compound & space group & case & functional & result \\
\hline
Ca6SnO8 & Fm-3m & O 1s core level, reference: IrO2, in space group 136 & r²SCAN & VBM-referenced binding energy (BE) 527.49 eV; shift in binding energy -2.51 eV; core-level shift in the initial-state approximation -4.29 eV; screening correction to the initial-state core-level shift 1.78 eV \\
orthorhombic Ba$_{2}$SiO$_{4}$ & Pnma, #62 & 3d core orbital of barium, reference: barium, in space group 229 & r²SCAN & VBM-referenced binding energy (BE) 778.14 eV; shift in binding energy -2.36 eV; core-level shift in the initial-state approximation -4.44 eV; screening correction to the initial-state core-level shift 2.08 eV \\
Zn4Se3S & P-43m & Zn 2p core level, reference: zinc, in space group 194 & r²SCAN & VBM-referenced binding energy (BE) 1021.15 eV; shift in binding energy -0.65 eV; core-level shift in the initial-state approximation -1.80 eV; screening correction to the initial-state core-level shift 1.15 eV \\
zinc-blende Ge$_{0.5}$Si$_{0.5}$ & F$\bar{4}$3m, #216 & 2p core orbital of silicon, reference: silicon, in space group 227 & r²SCAN & VBM-referenced binding energy (BE) 99.21 eV; shift in binding energy 0.42 eV; core-level shift in the initial-state approximation 0.58 eV; screening correction to the initial-state core-level shift -0.15 eV \\
InVO4 & Cmcm & V 2p core level, reference: vanadium, in space group 229 & r²SCAN & VBM-referenced binding energy (BE) 514.28 eV; shift in binding energy 2.18 eV; core-level shift in the initial-state approximation 0.06 eV; screening correction to the initial-state core-level shift 2.12 eV \\
sulvanite-type Cu$_{3}$VTe$_{4}$ & P$\bar{4}$3m, #215 & 3d core orbital of tellurium, reference: NiTe2, in space group 164 & r²SCAN & VBM-referenced binding energy (BE) 572.55 eV; shift in binding energy -0.07 eV; core-level shift in the initial-state approximation -0.83 eV; screening correction to the initial-state core-level shift 0.77 eV \\
spinel MnFe$_{2}$O$_{4}$ & - & 2p3/2 core orbital of iron & HSE06 & VBM-referenced binding energy (BE) 707.78 eV \\
SrCu$_{2}$O$_{2}$ & I4$_{1}$/amd, #141 & 1s core orbital of oxygen, reference: IrO2, in space group 136 & r²SCAN & VBM-referenced binding energy (BE) 529.68 eV; shift in binding energy -0.32 eV; core-level shift in the initial-state approximation -1.38 eV; screening correction to the initial-state core-level shift 1.06 eV \\
beta-Ge$_{3}$N$_{4}$ & - & 3d core orbital of germanium, reference: germanium, in space group 227 & r²SCAN & VBM-referenced binding energy (BE) 29.41 eV; shift in binding energy 0.05 eV; core-level shift in the initial-state approximation -0.73 eV; screening correction to the initial-state core-level shift 0.78 eV \\
HfSe3 & P21/m & Se 3d core level, reference: 2H-NbSe2, in space group 194 & r²SCAN & VBM-referenced binding energy (BE) 53.78 eV; shift in binding energy 0.68 eV; core-level shift in the initial-state approximation 0.15 eV; screening correction to the initial-state core-level shift 0.53 eV \\
wurtzite CdSe & P6$_{3}$mc, #186 & 3d5/2 core orbital of cadmium & HSE06 & VBM-referenced binding energy (BE) 401.70 eV \\
Ba$_{4}$In$_{2}$Te$_{2}$S$_{5}$ & P4/mbm, #127 & 2p core orbital of sulfur, reference: 2H-TaS2, in space group 194 & r²SCAN & VBM-referenced binding energy (BE) 160.08 eV; shift in binding energy -0.73 eV; core-level shift in the initial-state approximation -1.38 eV; screening correction to the initial-state core-level shift 0.65 eV \\